Computed values

DFT-r2SCAN predicts that MnAuAl [P63/mmc] has a quadrupole coupling size (Al) of 10.9 MHz and a highest NQR line (Al) of 3.28 MHz.
DFT-r2SCAN gives La2MgPd4Ga3 [P-4m2] a quadrupole coupling size (Mg) of 2.37 MHz and a highest NQR line (Mg) of 0.710 MHz.
r2SCAN+U predicts that Mn(AsF6)2 [I-42d] has a quadrupole coupling size (As) of 64.6 MHz and a highest NQR line (As) of 32.3 MHz.
DFT-r2SCAN predicts that SrZn(OH)4·H2O [P-1] has a quadrupole coupling size (Zn) of 8.12 MHz and a highest NQR line (Zn) of 2.20 MHz.